C₆H₈MnO₄ in C2/c
functional: r²SCAN+rVV10
electron effective mass along a direction 7° from the reciprocal axis c*: 4.2 m₀
me* (7° from [100]): 8.2 m₀
effective electron mass in the b direction: 9.5 m₀